Computed values

r²SCAN run on beta-PbF₂ finished: calculated direct band gap = 5.07 eV; vs observed: band gap 5.0 eV (CaF2 type, approximate)
r²SCAN run on La₅Ir₂Cu (space group I4/mcm, #140) finished: mean atoms-in-molecules (AIM) basin volume for La = 26.0 Å3, mean atoms-in-molecules (AIM) basin volume for Ir = 29.9 Å3, mean atoms-in-molecules (AIM) basin volume for Cu = 32.6 Å3
r²SCAN run on SrUS3 (space group Pnma) finished: formation energy = -2.09 eV/atom
r²SCAN run on La₂MoO₆ (space group P2₁/c, #14) finished: formation energy = -3.09 eV/atom
r²SCAN run on β-Li₂TiO₃ finished: calculated band gap Eg = 3.56 eV
LDA run on KScSeTe (space group R3m, #160), V_{K}⁰, 28-atom supercell, elemental reference states (remark: doubtful: it includes the strain energy of another functional's geometry) finished: E_form = 2.70 eV
HSE06 run on GaN, nearest-neighbor Ca_{Ga}–Mn_{Ga} pair finished: M_tot (q = +1) = 2 μ_B, M_tot (q = 0) = 3 μ_B, M_tot (q = -1) = 4 μ_B, M_tot (q = -2) = 5 μ_B
PET-OMat-S (machine-learned potential) run on HgZnPb₂As₄ (space group I-4, #82) finished: V/N = 29.6 Å^3/atom
r²SCAN run on Hf₄NbGa₃ (space group I4/mcm, #140) finished: NN Ga–Ga separation = 2.65 Å, NN Nb–Nb separation = 2.65 Å, minimum niobium–gallium bond distance d_min = 2.76 Å, minimum hafnium–gallium bond distance d_min = 2.82 Å
r²SCAN run on TlSrRhF6 (space group Imma) finished: me* along a = 0.94 mₑ, electron effective mass along c = 6.8 mₑ, effective electron mass in the b direction = 13 mₑ
r²SCAN run on double perovskite Ba₂EuNbO₆ (space group Fm-3m, #225) finished: depth of the opposite-spin VBM below the overall VBM = 0.79 eV, opposite-spin conduction band edge above the CBM = 2.32 eV
r²SCAN run on CrNiPd2 (space group P4/mmm) finished: Fermi-level density of states = 0.99 per eV per atom
r2SCAN+rVV10 run on Cu2SiTe3 (space group Fdd2) finished: EFG tensor eigenvalue Vzz for Si = -2.33 ×10²¹ V/m², η of the EFG at Si = 0.79
r²SCAN run on LaPdAs(10-12) slab (space group P6₃/mmc, #194), top layer PdAs, then 2 La finished: workfunction = 3.30 eV
r²SCAN run on Ti₂W₈Mn₅ (space group P4₂/mnm, #136) (remark: the magnetic order is undecided) finished: largest local moment = 2.69 μ_B, saturation magnetization = 0.11 T, spin polarization ratio at the Fermi energy (absolute value) = 27 %, FM stabilisation energy against the most favourable competing order = -134 meV per magnetic atom
r2SCAN+rVV10 run on Sr₂Ge₂Sb (space group P4/mbm, #127) finished: calculated band gap Eg = 0.00 eV
r²SCAN run on Li₂SrNpSe₄ (space group P2/m, #10) finished: density of states effective mass for electrons = 6.3 mₑ, effective conduction band density of states (300 K) = 4e+20 per cm³, energy distance to the next-lowest conduction band with the same spin orientation = 0.00 eV, valence-band hole effective mass = 1.5 mₑ, density of states effective mass of holes = 2.5 mₑ, valence band effective density of states Nv at 300 K = 9.8e+19 per cm³
r2SCAN+U run on Ba₂FeReO₆ (space group I4/mmm, #139) finished: minimum rhenium–oxygen bond distance d_min = 1.91 Å, minimum iron–oxygen bond distance d_min = 2.05 Å, minimum barium–oxygen bond distance d_min = 2.86 Å
HSE06 run on Cs4Cd2PbSn (space group Amm2) finished: calculated band gap Eg = 0.62 eV
r2SCAN+D3(BJ) run on SrBe2As2 (space group I4/mmm) finished: calculated Eg^dir = 1.109 eV
TASK run on Sb2Ga2Se3Te3 (space group P2/m), +5.4% shear strain between [010] and [100] finished: density of states within about 0.2 eV of the Fermi energy = 0.309 states/eV per atom
HSE06 run on Cu₂PdGe (space group Fmmm, #69) finished: calculated band gap Eg = 0.00 eV
HSE06 run on Np₃Te₄ (space group I-43d, #220) finished: calculated band gap Eg = 0.00 eV
r²SCAN run on SnAs₃ (space group Pmm2, #25) finished: dip position in the reflection spectrum = 520 nm, reflectivity at the dip = 61 %